Q: What does r2SCAN give for ScNb$_{2}$N$_{3}$ (space group R-3m)?
A: The volume of the unit cell (hexagonal axes, 18 atoms) is 193.1 Å³ and the volume per atom is 10.73 Å³.